First-principles data

Formula	Symmetry	System	Method	Remark	Result
orthorhombic Ba2PdO3	Immm	-	mBJ	-	mBJ-calculated energy gap Eg 1.18 eV
BaCuCo2F8	P-1	-	r2SCAN+U	-	Cu quadrupolar coupling constant CQ (absolute value) 117 MHz; maximum copper nuclear quadrupole resonance (NQR) frequency 60.5 MHz; Vzz at the Co nucleus 6.58 ×10²¹ V/m²; Co-site field-gradient asymmetry parameter 0.82; Co quadrupolar coupling constant CQ (absolute value) 66.8 MHz; maximum cobalt nuclear quadrupole resonance (NQR) frequency 13.3 MHz
beta-titanium hydrogen phosphate	-	-	r²SCAN	-	r2SCAN band gap before spin-orbit correction 3.31 eV
orthorhombic K2Fe(SO4)F3	Pbcn	-	r2SCAN+U	-	rms displacement u_rms of K along [100] at T = 298 K 0.139 angstrom; rms displacement of K along the b axis at 298 K 0.155 angstrom; √⟨u_c²⟩ of K at 298 K 0.165 angstrom; rms displacement u_rms of Fe along [100] at T = 298 K 0.104 angstrom; rms displacement of Fe along the b axis at 298 K 0.108 angstrom; √⟨u_c²⟩ of Fe at 298 K 0.089 angstrom
Amm2 KNbO3(100) on Fd-3m Si(110), fit 3	-	-	r2SCAN+rVV10 with HSE06 band edges	-	valence band offset of the film with respect to the substrate -2.56 eV; conduction band offset of the film with respect to the substrate -0.385 eV
tetragonal Ti2FeGa	P4/mmm	-	r2SCAN + SOC	-	μ_orb of Ti (spins ∥ a) -0.010 Bohr magnetons
trigonal Hf6InGaN	P3m1	-	HSE	-	average DOS within approximately ±0.4 eV of the Fermi level 0.593 states/eV per atom
monoclinic RbVOBr4	C2	-	r2SCAN+rVV10	-	effective mass of electrons at an angle of 6° to the crystallographic c axis 1.8 mₑ; conduction-band effective mass along b 12 mₑ; CB effective mass me* at 6° from the a* direction 14 mₑ
tetragonal TiMn2C	P4/nmm	-	r²SCAN	-	second-order elastic constant C11 281 GPa; second-order elastic constant C12 81.4 GPa; second-order elastic constant C13 55.7 GPa; second-order elastic constant C33 224 GPa; second-order elastic constant C44 113 GPa; second-order elastic constant C66 160 GPa
monoclinic AgCuV2O6	C2/c	-	r²SCAN	-	heat of formation -1.89 eV atom⁻¹
tetragonal Ta7Sb2O	I4/mmm	-	r²SCAN	-	magnetic moment 0.00 μB per atom
trigonal NaPbMoF6	P-31c	-	r2SCAN+U	-	valence-band hole effective mass within the ab plane 4.2 mₑ; hole mass parallel to the c-axis 2.5 mₑ
orthorhombic NaCu2NbS4	Ama2	-	r²SCAN	without LO-TO splitting	highest-frequency Γ mode without LO–TO splitting 457 cm⁻¹
Mo(110)/1L GeSe junction	-	-	r2SCAN+rVV10	the sheet didn't stay whole	energy per unit area to separate the interface into unrelaxed slabs 4.325 J/m^2; sheet-to-surface distance 2.17 angstrom; work function Φ of the contact 4.668 eV; E_vac(with sheet) − E_vac(without sheet) 0.318 eV
orthorhombic CaFe2AsN	Cmcm	-	r²SCAN	-	As-site field-gradient asymmetry parameter 0.98; As quadrupolar coupling constant CQ (absolute value) 18.9 MHz; maximum arsenic nuclear quadrupole resonance (NQR) frequency 10.9 MHz; Vzz at the N nucleus -1.55 ×10²¹ V/m²
Pd2Cd3	P2/m	-	r2SCAN+rVV10	-	crystal density 10.49 g/cm³; E_hull (compound itself excluded from the hull) 17 meV atom⁻¹; E_coh per atom 2.95 eV atom⁻¹; density of states at the Fermi level 0.31 per eV per atom
monoclinic ZrTi6C2N5	Cm	uniaxial strain ε = -3% along [010]	PET-OMat-S (machine-learned potential)	-	mean atomic volume 10.0 Å^3/atom
CuAu2TaTe4	Pma2	-	r2SCAN+rVV10	-	magnetic moment 0.00 μB per atom
monoclinic strontium tungstate (SrWO4)	P21/c	-	HSE	-	calculated min. direct gap 6.40 eV
hexagonal Mg4In3	P63/m	-	r²SCAN	-	calculated band gap 0.00 eV
rhombohedral Y2PtAl3	R-3m	-	r²SCAN	-	e-ph resistivity at 300 K (I ∥ ab) 26.57 μΩ·cm; e-ph resistivity at 300 K (I ∥ c) 19.10 μΩ·cm; λ 0.327; electron mean free path (EMFP) at 300 K 7.058 nm
CsInPo2	I4/mcm	-	r2SCAN+rVV10	-	magnetic moment 0.00 μB per atom
ScNb2Si	P4/mmm	-	LAK	-	average DOS within approximately ±0.2 eV of the Fermi level 0.736 states/eV per atom
rhombohedral LaAuO2	R-3m	-	GGA-PBEsol	-	wavenumber of the lowest-lying optical phonon at the Brillouin zone centre (negative if imaginary) 82.84 cm⁻¹; orientationally averaged electronic relative permittivity εr,∞ 5.239; direction-averaged n(0) 2.289; birefringence Δn (ne − no) -0.032
orthorhombic RbTlAu2Se2	Amm2	-	r2SCAN+rVV10 shifted to the HSE06 gap	-	calculated energy difference ΔE (absorption onset minus band gap) 0.18 eV; direct optical absorption onset E_onset at 10 μm⁻¹ 2.96 eV; direct contribution to the absorption coefficient at 589 nm 1.7 per μm; theoretical maximum power conversion efficiency of a 0.5 μm thick solar cell from direct absorption 22.8 %
cubic Pt3Al	-	biaxially strained by +1.6% in the (110) plane, cell otherwise fixed	LDA	-	wavenumber of the lowest-lying optical phonon at the Brillouin zone centre (negative if imaginary) 92.67 cm⁻¹
olivine-type Ca2SiSe4	-	P replacing Si (PSi), under the most favorable growth conditions for the defect	r2SCAN+rVV10 with HSE06 band edges	-	formation energy at the VBM for charge state +1 -0.45 eV; formation energy at the VBM for charge state 0 1.51 eV; formation energy at the VBM for charge state -1 3.77 eV
orthorhombic lead(II) sulfide (PbS)	Pnma	(2 1 1) surface	r2SCAN+rVV10	perhaps lowered by a distortion	specific surface energy 0.38 J/m^2
I4/mmm Sr4P2O(101) on P3221 SiO2(10-10), lattice match 3	-	-	r2SCAN+rVV10	-	shortest distance across the interface 1.60 angstrom
orthorhombic calcium strontium orthosilicate (SrCaSiO4)	Cmcm	-	r²SCAN	-	G_VRH 95.10 GPa; E_Hill 236.3 GPa; VRH Poisson's ratio 0.242; longitudinal sound velocity vl (polycrystalline) 7.810 km s⁻¹; shear sound speed (polycrystalline) 4.554 km s⁻¹
hexagonal Y3MnAlS7	P63	for T = 300 K	r²SCAN	-	a-axis lattice thermal conductivity 1.6 W/(m K); κ_lat (b axis) 1.6 W/(m K); phonon thermal conductivity parallel to c 2.4 W/(m K)
rhombohedral CsBe2UCl8	R-3	-	r2SCAN+U	-	site-projected magnetic moment of U 2.73 Bohr magnetons